Simulation summary

monoclinic WHf2ReS5Se3 in Pm, no. 6 by PBE+D3(BJ) -> cell volume (12 atoms) 240.5 Å³
CaHF in P4/nmm by r2SCAN meta-GGA -> unit-cell volume 80.57 Å³, number of atoms in the cell 6
Hf2PtP2 in P63/mmc by r2SCAN meta-GGA -> cell volume V (10 atoms) 172.2 Å³
cubic Mg4Rh7P6 in Im-3m, no. 229 by r2SCAN meta-GGA -> volume of the conventional unit cell 483.5 Å³, number of formula units Z 2
trigonal Ti2VCN2 in P-3m1, no. 164 by PET-OMat-S (machine-learned potential) -> unit cell volume (6 atoms) 56.99 Å³, volume per atom 9.499 Å³
hexagonal HfTiP in P-62m, no. 189 by HSE06 hybrid DFT -> unit cell volume (9 atoms) 142.9 Å³
monoclinic H2Si2CO3 in C2, no. 5 by DFT (PBE) -> unit-cell volume (Z = 2) 190.9 Å³, volume per atom 11.93 Å³
hexagonal NaSnSb in P6_3mc, no. 186 by PET-OMAD-S (machine-learned potential) -> conventional cell volume (6 atoms) 186.2 Å³
tetragonal strontium titanium oxide by SCAN -> unit-cell volume 238.2 Å³, number of formula units Z 4
orthorhombic Y2ScGaN4 in Pmmm, no. 47 by HSE06 hybrid DFT -> unit cell volume 101.6 Å³, number of formula units Z 1
monoclinic Tl2Cu2ZrSe4 in C2/m, no. 12 by r2SCAN meta-GGA -> cell volume V (Z = 2) 425.6 Å³, volume per atom 23.64 Å³
monoclinic Ni2Ta4S11O in Cm, no. 8 by DFT (PBEsol) -> unit-cell volume (36 atoms) 650.6 Å³